Simulation summary

We ran r²SCAN on Ca2YSbO6 (space group Pc) and found that its elastic constant (C44) is 75.6 GPa, its elastic constant (C55) is 60.1 GPa, its elastic constant (C66) is 70.7 GPa, its elastic constant (C15) is -8.0 GPa, its elastic constant (C25) is -20.4 GPa and its elastic constant (C35) is 16.2 GPa.
We ran r²SCAN on ZnCd5O6 (space group No. 157) and found that its shear modulus (Hill average) is 19.12 GPa, its Young's modulus (Hill average) is 54.28 GPa, its energy of mixing from ZnO and CdO in the P63mc structure is 6.003 meV/atom, its Poisson's ratio (Hill average) is 0.419, its longitudinal speed of sound in a polycrystal is 4.609 km/s and its transverse speed of sound in a polycrystal is 1.716 km/s.
When La2Zn3Ge4 (space group No. 64) is calculated with r²SCAN, the mean Bader charge (La) is 1.43 e, the mean Bader charge (Zn) is 0.11 e and the mean Bader charge (Ge) is -0.79 e.
We ran r²SCAN+rVV10 on TiAl3(112) grown on SiO2(101) (P41212) and found that its shortest distance across is 1.94 Å.
We ran PBEsol+U on Zn2HfO4 (space group Imma) and found that its hole mass (harmonic mean over directions) is 1.373 m_e.
When Sc4Bi2SbAs (space group No. 10) is calculated with r²SCAN+rVV10, the reflectance (450 nm) is 49 %, the reflectance (550 nm) is 42 %, the reflectance (633 nm) is 41 % and the reflectance (650 nm) is 41 %.
When CsRb2CdF5 (space group No. 71) is calculated with LDA, the formation energy is -2.72 eV/atom.
We ran r²SCAN+rVV10 on BaGa2Se4(001) surface (space group No. 66) (outermost layer a half layer of Ba, subsurface Se) and found that its outer atoms move out from slab middle (Ba) is -0.54 Å.
When NaCa6GdF16 (space group No. 187) is calculated with r²SCAN (remark: the magnetic order is undecided), the largest atomic moment is 6.75 μB.
When Pt2Ga2Al (space group P-3m1) is calculated with r²SCAN, the mean interband ε2 from 800 to 2500 nm is 13.
When Pb3TiO5 (space group No. 4) is calculated with r²SCAN shifted to the HSE06 gap, the refractive index at long wavelengths is 2.23, the electronic permittivity is 4.97, the refractive index at 589 nm is 2.32, the birefringence at long wavelengths is 0.063, the birefringence at 589 nm is 0.074 and the Abbe number is 18.
We ran r²SCAN+rVV10 on Cs2TeBr4Cl2 (space group I4/mmm) and found that its formation energy is -1.37 eV/atom.
We ran r²SCAN+rVV10 on AgZn2GaTe4 (space group I-42m) (at 300 K) and found that its lattice thermal conductivity within one 100 nm grain (a) is 2.3 W/(m K), its lattice thermal conductivity within one 100 nm grain (b) is 2.3 W/(m K) and its lattice thermal conductivity within one 100 nm grain (c) is 1.9 W/(m K).
When GaMoO4 (space group No. 109) is calculated with HSE06, on the structure from r²SCAN+U, of the electrons alone, at long wavelengths, the birefringence is 0.071 and the refractive index is 2.303.
We ran r²SCAN+D3(BJ) on α-O (at p = 1.5 GPa) and found that its lowest optical phonon at the zone centre (negative if imaginary) is 26.52 cm⁻¹.
We ran r²SCAN+rVV10 shifted to the HSE06 gap on Cs2TiI2Cl4 (space group No. 139) and found that its theoretical onset above band gap is 0.12 eV, its onset of direct absorption at 10 per μm is 2.68 eV, its direct absorption at 589 nm is 0.00 per μm and its efficiency of an ideal solar cell 0.5 μm thick by direct absorption is 12.5 %.
When RbNaSn2Cl6 (space group No. 146) (with the lattice vectors of KNaSn2Cl6) is calculated with r²SCAN, the static dielectric constant is 8.3.
When Gd2Pt5Si2 (space group No. 123) is calculated with r²SCAN, the formation energy is -1.13 eV/atom.
We ran PET-OMat-S (machine-learned potential) on Ga5NPAs3 (space group No. 1) (P1 configuration, 45% heteroatomic pairs) and found that its shear modulus (Hill average) is 46.85 GPa, its Young's modulus (Hill average) is 115.5 GPa, its highest zone-centre vibration of the computed cell is 528.0 cm⁻¹, its energy relative to the Cm order with 42% unlike pairs is 2.942 meV/atom, its Poisson's ratio (Hill average) is 0.232 and its Vickers hardness (empirical estimate) is 7.075 GPa.
We ran r²SCAN on Sr5Mg4In4 (space group No. 87) and found that its log moment slope with log volume is 1.80 and its hydrostatic bulk modulus is 29.7 GPa.
We ran r²SCAN+rVV10 on Rb2TiSeS2 (space group No. 2) and found that its distance to the next valence band is 0.04 eV.
When CaGaAlS4 (space group P4/nbm) is calculated with r²SCAN+rVV10+SOC, the theoretical band gap is 2.79 eV.
We ran r²SCAN with HSE06 band edges on a N-on-O substitution (N_O) in BiSb3O9 (space group No. 11) (4f site at (0.27, 0.54, 0.47)) and found that its zero phonon line (electron capture at charge 0) is 2.57 eV, its relaxation energy (electron capture at charge 0) is 0.87 eV, its mean phonon energy (electron capture at charge 0) is 53 meV, its lower bound on the Huang Rhys factor (electron capture at charge 0) is 16.3, its classical barrier to nonradiative capture (electron capture at charge 0) is 0.83 eV and its emission peak if radiative (electron capture at charge 0) is 1.70 eV.
When YAlS3 (space group No. 62) is calculated with r²SCAN, the elastic constant (C44) is 33.9 GPa, the elastic constant (C55) is 46.8 GPa and the elastic constant (C66) is 62.1 GPa.